Calculated properties

ZrPb5BaO8 [#71]
functional: HSE06
conventional cell volume (Z = 2): 553.9 Å³
volume per atom: 18.46 Å³

InSc5N6 [#10]
functional: PET-MAD-S 1.6 (machine-learned potential)
conventional cell volume: 138.1 Å³
number of formula units Z: 1

AlGaBAs3 [#6]
functional: PET-OMat-S (machine-learned potential)
conventional cell volume (Z = 2): 240.9 Å³

Sn4PdAu2 [#166]
functional: PET-OMAD-S (machine-learned potential)
conventional cell volume (hexagonal axes): 471.9 Å³
number of atoms in the cell: 21

Y2Rb2S3O [#6]
functional: PBEsol
conventional cell volume: 196.0 Å³
number of atoms in the cell: 8

VMn [Pm-3m]
functional: WC
conventional cell volume: 23.02 Å³
number of atoms in the cell: 2

alpha-CsCl
functional: PET-OMAD-S (machine-learned potential)
conventional cell volume (Z = 1): 67.08 Å³

FeGdF6 [#225]
functional: PBE
conventional cell volume: 587.8 Å³
number of atoms in the cell: 32
volume per atom: 18.37 Å³

Hf3SiO8 [#71]
functional: MACE-MPA-0 (machine-learned potential)
conventional cell volume (Z = 2): 275.1 Å³

SmSeCl [Pmmn]
functional: r²SCAN+rVV10
conventional cell volume: 179.2 Å³
number of atoms in the cell: 6
volume per atom: 29.86 Å³

NiRh5 [#123]
functional: BEEF-vdW
conventional cell volume: 82.59 Å³
number of formula units Z: 1
volume per atom: 13.77 Å³

CaYCuAg [F-43m]
functional: r2SCAN
conventional cell volume: 361.7 Å³
number of atoms in the cell: 16